DFT results

Compound  Space group  Theory  Cohesive energy [eV per atom]
Ti2AlC MAX phase  -  r2SCAN  5.93
GdC2  I4/mmm  r2SCAN  6.72
chalcopyrite CuInS2  I-42d  r²SCAN+rVV10  3.87